Simulation summary

formula; symmetry; system; functional; remark; result
Mn2Au10AlIn; I4/mmm; spin-polarized, FM; GGA-PBEsol; -; formation energy -0.05 eV/atom
Al2S2Se; I41md; -; r2SCAN+D3(BJ); doubtful: it includes the strain energy of another functional's geometry; formation energy -1.20 eV/atom
Sr4Sn4O11; P1; -; HSE06+SOC; -; thermopower of the undoped material at 900 K assuming DOS-proportional scattering 321 μV/K
Sn2GePb5; R3m; -; r²SCAN; -; "density ρ 7.405 g/cc; mean nearest-neighbor separation 2.868 Å; unit-cell edge length a 4.717 Å; lattice parameter c 47.00 Å; ⟨d⟩ from the Pb site to its 4 NNs 2.942 Å"
Li3AsSe4; Pmn21; -; r²SCAN; -; computed smallest direct band-gap energy E_g,dir 1.79 eV
Ag2Al3; R-3m; -; r²SCAN; -; "average QTAIM atomic volume of Ag 20.2 Å3; average QTAIM atomic volume of Al 13.9 Å3"
WMoS3Se; -; S-site As (AsS) (site 2 of 3) in a sheet, 8.33% As doping; r²SCAN; doubtful; "total spin magnetic moment of the cell 0.000 μB; largest on-site spin moment 0.000 μB"
Na3YI6; C2; -; r2SCAN+rVV10; -; "average Bader charge of Na 0.86 e; average Bader charge of Y 1.99 e; average Bader charge of I -0.76 e"